DFT results

- CaNiIn2 in Cmcm: r²SCAN vibrational free energy (50 K) 23 meV/atom, vibrational free energy (100 K) 18 meV/atom, vibrational free energy (200 K) -5 meV/atom, vibrational free energy (298 K) -40 meV/atom, vibrational free energy (600 K) -191 meV/atom, vibrational free energy (1000 K) -451 meV/atom